Calculations on triclinic C$_6$H$_{12}$CuN$_6$O$_{10}$ (P-1, no. 2) with r²SCAN+rVV10 yield an energy above hull of 312 meV/atom, a cohesive energy of 4.40 eV/atom and a density of 2.09 g/cm³.